Calculated properties

compound & space group & functional & result \\
\hline
NaTl$_2$InF$_6$ & Fm$\bar{3}$m & HSE & volume of the unit cell (Z = 4) 674.4 Å³ \\
cadmium indium selenide & I$\bar{4}$2m & MACE-MPA-0 (machine-learned potential) & volume of the conventional unit cell (14 atoms) 428.1 Å³ \\
NaSrLaF$_6$ & P3 & r²SCAN & conventional cell volume (9 atoms) 127.1 Å³ \\
TaWSe$_3$Te & P3m1 & HSE06+D3(BJ) & unit-cell volume 124.5 Å³; number of atoms in the cell 6 \\